Formula; Space group; Case; Theory; Result
Rb2LiLa(BO3)2; P21/c; (10-2) surface, ending in Li over O; r²SCAN; perpendicular relaxation of the outermost lithium atoms away from the slab's central plane -0.14 Å
NiAs-type FeSb; P63/mmc; -; r²SCAN; "ωp 2.36 eV; root-mean-square Fermi velocity 2.77 ×10⁵ m/s; electrical resistivity times electron MFP 26.8 ×10⁻¹⁶ Ω m²; lowest Drude plasma frequency 2.16 eV; maximum Drude plasma frequency 2.45 eV; resistivity scaling figure of merit ρλ for the best axis 25.2 ×10⁻¹⁶ Ω m²"
Ga4La9; No. 87; -; r²SCAN; "absorptive part of the interband relative permittivity at 0.5 eV 68; absorptive part of the interband relative permittivity at 0.75 eV 46; absorptive part of the interband relative permittivity at 1 eV 40; absorptive part of the interband relative permittivity at 1.25 eV 37; absorptive part of the interband relative permittivity at 1.5 eV 33; absorptive part of the interband relative permittivity at 2 eV 26"
Ti3B4; No. 12; Ag(Ti) (7-fold site), 1 out of 15; PBEsol; substitutional energy 3.29 eV